Computed values

With GGA-PBEsol, we obtain for gamma-CuTi-type AgZr (+3.6% uniaxial deformation along [110], cell otherwise fixed) an average nearest-neighbor distance ⟨dNN⟩ of 2.879 Å, a minimum distance from Zr to its nearest neighbors of 2.900 Å and a longest center-to-vertex distance in the Zr coordination polyhedron of 3.509 Å.

With r²SCAN+rVV10, we obtain for Ba4NTe2Cl [P4mm] a V/N of 37.0 Å³ per atom.

Calculations on TcReSr₂O₆ [R3̄] with r²SCAN yield a calculated minimum direct band gap of 1.09 eV.

With r²SCAN, we obtain for Nb₂Ta [Fd3̄m] a wavenumber of the lowest-lying optical phonon at the Brillouin zone centre (negative if imaginary) of 129.1 1/cm, a dimensionless electron–phonon coupling λel-ph of 0.419 and an electron mean free path λ (300 K) of 4.936 nm.

Calculations on HfZrTi2Si8 [Cm] with PET-MAD-S 1.6 (machine-learned potential) yield a bulk modulus B0 of 128 GPa.

With r²SCAN+rVV10, we obtain for V₂CuAgSe₄ [I4̄] a density of 5.30 g cm⁻³, a decomposition energy ΔEd (compound minus competing phases) of 188 meV/atom and an E_coh per atom of 4.03 eV per atom.

With MACE-MPA-0+D3(BJ) (machine-learned potential), we obtain for a sheet of 3R-MoSSe [R3m] (3 layers) a cleavage energy of 0.58 J m⁻².

Calculations on a thin (110)-oriented layer of CuPtZr₂ (around 9 Å in thickness) with GGA-PBEsol yield an electronic density of states near the Fermi level (within about 0.2 eV) of 1.004 states/eV per atom.

Calculations on In₃MgBa [I4̄m2] (wavelength: 250, thickness: 10) with PBEsol, from the optical spectrum yield a Drude plasma frequency of 3.80 eV.

Calculations on Ni₃Nb₂Ge [P6₃/mmc] with r²SCAN yield a density of 9.04 g cm⁻³, a decomposition energy ΔEd (compound minus competing phases) of 24 meV/atom, an E_coh per atom of 5.50 eV per atom and a N(EF) of 0.52 per eV per atom.

With r²SCAN, we obtain for α-Ta₂C (-3.6% biaxial strain parallel to (0001)) a ρ × λ parallel to the c axis of 21.58 10⁻¹⁶ Ω m², an elastic strain energy of 71.33 meV/atom and a mean in-plane stress (negative in compression) of -24.33 GPa.

With r²SCAN+rVV10, harmonic, we obtain for BaNa₂Cs₂Sb₂ [R3̄m] (element: Ba) a r2SCAN-calculated lowest optical vibrational frequency at Γ (minus sign for imaginary modes) of 48 1/cm, a highest optical phonon frequency at the Gamma point calculated with r2SCAN without LO/TO splitting of 172 1/cm, a lowest phonon frequency at cell-doubling wave vectors from r2SCAN (negative values denote imaginary modes) of 23 1/cm, a softest unstable phonon frequency calculated with the r2SCAN functional (negative, or 0 if there is none) of 0 1/cm, a maximum phonon wavenumber at the r2SCAN level of 183 1/cm and a r2SCAN phonon frequency averaged over all modes of 88 1/cm.